{"compound": "B2 ScIr", "space_group": "Pm-3m", "method": "rev-vdW-DF2", "unit cell volume (2 atoms) [Å³]": 33.00}